Within HSE12, the gadolinium bismuth oxide Gd2BiO2 [I4/mmm, no. 139] (uniaxial strain ∥ [001]: +1%) is found to have a calculated VBM–CBM gap of 0.00 eV.